[HISS] monoclinic Sc8RuPtPd4Zn2 (C2/m, No. 12) (remark: doubtful: it includes the strain energy of another functional's geometry): ΔE_mix vs. R-3m Sc4RuPd2Zn and R-3m Sc4PtPd2Zn = -5.730 meV/atom